Computed values

r2SCAN shifted to the HSE06 gap gives Ba2F8Zr in No. 62 a n_∞ of 1.57, a high-frequency relative permittivity of 2.47, a refractive index at 589 nm of 1.58, a birefringence in the long-wavelength limit of 0.016, a birefringence (λ = 589 nm) of 0.017 and a V_d of 90.
r2SCAN+U shifted to the HSE06 gap predicts that CoF6Li4 in No. 63 has a n_∞ of 1.46, a high-frequency relative permittivity of 2.13, a refractive index at 589 nm of 1.47, a birefringence in the long-wavelength limit of 0.017, a birefringence (λ = 589 nm) of 0.018 and a V_d of 89.
r2SCAN+rVV10 shifted to the HSE06 gap gives Tl3Ho2ScS6 in C2/m a n_∞ of 2.65, a high-frequency relative permittivity of 7.05, a refractive index at 589 nm of 2.86, a birefringence in the long-wavelength limit of 0.105, a birefringence (λ = 589 nm) of 0.141 and a direct absorption edge (α = 1 μm⁻¹) of 2.96 eV.
r2SCAN shifted to the HSE06 gap predicts that O21Tl2V8 in No. 12 has a n_∞ of 2.37, a high-frequency relative permittivity of 5.63, a refractive index at 589 nm of 2.55, a birefringence in the long-wavelength limit of 0.127, a birefringence (λ = 589 nm) of 0.250 and a direct absorption edge (α = 1 μm⁻¹) of 2.57 eV.
r2SCAN+rVV10 shifted to the HSE06 gap predicts that BrCs2N3 in No. 127 has a n_∞ of 1.74, a high-frequency relative permittivity of 3.04, a refractive index at 589 nm of 1.78, a birefringence in the long-wavelength limit of 0.172, a birefringence (λ = 589 nm) of 0.191 and a V_d of 33.
r2SCAN+U+rVV10 shifted to the HSE06 gap predicts that Cl8LiMn2Tl3 in No. 164 has a n_∞ of 1.88, a high-frequency relative permittivity of 3.52, a refractive index at 589 nm of 1.92, a birefringence in the long-wavelength limit of 0.085, a birefringence (λ = 589 nm) of 0.094 and a V_d of 28.
r2SCAN+rVV10 shifted to the HSE06 gap predicts that Br6HgSrTl2 in No. 146 has a n_∞ of 2.01, a high-frequency relative permittivity of 4.04, a refractive index at 589 nm of 2.09, a birefringence in the long-wavelength limit of 0.050, a birefringence (λ = 589 nm) of 0.057 and a V_d of 16.
r2SCAN+U shifted to the HSE06 gap predicts that B2Ce3Cl3O6 in No. 176 has a n_∞ of 1.83, a high-frequency relative permittivity of 3.35, a refractive index at 589 nm of 1.85, a birefringence in the long-wavelength limit of 0.035, a birefringence (λ = 589 nm) of 0.036 and a V_d of 59.